We ran r2SCAN on the V-Ni-Ir compound V2NiIr9 (P4/mmm, No. 123) and found that its shear modulus is 199 GPa, its Young's modulus is 499 GPa, its Poisson ratio is 0.25, its density is 19.1 g/cm³, its hydrostatic bulk modulus is 335 GPa and its universal anisotropy index is 0.37.
We ran HSE06 with spin–orbit coupling on negative charge carriers (e⁻) in MgSr3Sb2O9 (P-3m1, No. 164) and found that its highest power factor over relaxation time (300 K) is 2.3 ×10¹⁰ W/(m K² s), its highest power factor over relaxation time (600 K) is 6.3 ×10¹⁰ W/(m K² s) and its highest power factor over relaxation time (900 K) is 11 ×10¹⁰ W/(m K² s).
We ran r2SCAN on the lanthanum rhodium iridium boride La2Rh2Ir3B4 (Fmmm, No. 69) and found that its colour CIELAB (L*) is 75, its colour CIELAB (a*) is 3, its colour CIELAB (b*) is 7 and its colour CIELAB (C*) is 8.
When the titanium tantalum niobium carbide Ti2Ta2NbC5 (R3m, No. 160) is calculated with r2SCAN, the resistivity times mean free path along worst axis is 12.4 ×10⁻¹⁶ Ω m².
When the Sc-Zr-Ir compound Sc2ZrIr3 (Cmmm, No. 65) is calculated with r2SCAN, the quadrupole coupling size (Zr) is 14.1 MHz and the highest NQR line (Zr) is 4.13 MHz.
When an Au(001) coating on BaO(110) (rock salt structure) is calculated with r2SCAN+rVV10 with HSE06 band edges, the electron barrier is 1.61 eV.
When the zinc manganese sulfide ZnMnS2 (P3m1, No. 156) is calculated with r2SCAN, the log moment slope with log volume is 0.19 and the hydrostatic bulk modulus is 68.0 GPa.
We ran PBEsol on TlSbF4 (C2, No. 5) and found that its bulk modulus is 13 GPa.